DFT (r2SCAN) predicts that LaPt2Ga [P63/mmc] has an energy above hull of 47 meV/atom, a cohesive energy of 5.61 eV/atom, a states at Fermi level of 0.43 per eV per atom, an unenhanced Sommerfeld coefficient of 4.04 mJ/(mol K²), a density of 11.97 g/cm³ and a formation energy with spin-orbit coupling of -1.041 eV/atom.
DFT (r2SCAN) predicts that PdRh$_{5}$La$_{8}$ [I-4, tetragonal] has an energy above hull of 0.0 meV/atom, a cohesive energy of 5.23 eV/atom, a states at Fermi level of 0.62 per eV per atom, an unenhanced Sommerfeld coefficient of 20.3 mJ/(mol K²) and a density of 7.82 g/cm³.
r²SCAN+rVV10 predicts that NbZr$_{2}$Se$_{6}$ [C2/m, monoclinic] has an energy above hull of 57 meV/atom, a cohesive energy of 5.21 eV/atom, a states at Fermi level of 0.33 per eV per atom, an unenhanced Sommerfeld coefficient of 7.02 mJ/(mol K²) and a density of 5.55 g/cm³.
DFT (r2SCAN) predicts that TiCuRbSe$_{2}$S [Cmcm, orthorhombic] has an energy above hull of 36 meV/atom, a cohesive energy of 4.08 eV/atom, a states at Fermi level of 0.09 per eV per atom, an unenhanced Sommerfeld coefficient of 1.26 mJ/(mol K²) and a density of 4.70 g/cm³.
DFT (r2SCAN) gives Al$_{7}$PdBa$_{2}$ [P-4m2, tetragonal] an energy above hull of 63 meV/atom, a cohesive energy of 3.70 eV/atom, a states at Fermi level of 0.45 per eV per atom, an unenhanced Sommerfeld coefficient of 10.6 mJ/(mol K²) and a density of 4.10 g/cm³.
DFT (r2SCAN) gives Ga$_{4}$Pt$_{3}$Ca [P4/mmm, tetragonal] an energy above hull of 45 meV/atom, a cohesive energy of 4.60 eV/atom, a states at Fermi level of 0.42 per eV per atom, an unenhanced Sommerfeld coefficient of 8.00 mJ/(mol K²), a density of 10.16 g/cm³ and a formation energy with spin-orbit coupling of -0.771 eV/atom.
DFT (r2SCAN) predicts that Cu$_{8}$Ni$_{4}$Y [I4/mmm, tetragonal] has an energy above hull of 35 meV/atom, a cohesive energy of 4.24 eV/atom, a states at Fermi level of 0.48 per eV per atom, an unenhanced Sommerfeld coefficient of 14.7 mJ/(mol K²) and a density of 8.54 g/cm³.
DFT (r2SCAN) predicts that InCd$_{2}$Pd$_{3}$ [Cmmm, orthorhombic] has an energy above hull of 2 meV/atom, a cohesive energy of 3.31 eV/atom, a states at Fermi level of 0.35 per eV per atom, an unenhanced Sommerfeld coefficient of 4.92 mJ/(mol K²) and a density of 10.66 g/cm³.
DFT (r2SCAN) predicts that CuPt$_{6}$Ba$_{2}$Si [R-3m, rhombohedral] has an energy above hull of 81 meV/atom, a cohesive energy of 5.37 eV/atom, a states at Fermi level of 0.35 per eV per atom, an unenhanced Sommerfeld coefficient of 8.2 mJ/(mol K²), a density of 12.27 g/cm³ and a formation energy with spin-orbit coupling of -0.652 eV/atom.
DFT (r2SCAN) gives RhCoSc$_{4}$ [C2/c, monoclinic] an energy above hull of 51 meV/atom, a cohesive energy of 4.80 eV/atom, a states at Fermi level of 0.63 per eV per atom, an unenhanced Sommerfeld coefficient of 8.94 mJ/(mol K²) and a density of 4.82 g/cm³.
DFT (r2SCAN) predicts that Ga$_{5}$RhTi [P4/mmm, tetragonal] has an energy above hull of 19 meV/atom, a cohesive energy of 3.93 eV/atom, a states at Fermi level of 0.35 per eV per atom, an unenhanced Sommerfeld coefficient of 5.74 mJ/(mol K²) and a density of 7.43 g/cm³.
DFT (r2SCAN) predicts that PdMo$_{2}$Ti$_{3}$ [P4/mmm, tetragonal] has an energy above hull of 41 meV/atom, a cohesive energy of 5.19 eV/atom, a states at Fermi level of 0.96 per eV per atom, an unenhanced Sommerfeld coefficient of 13.56 mJ/(mol K²) and a density of 7.80 g/cm³.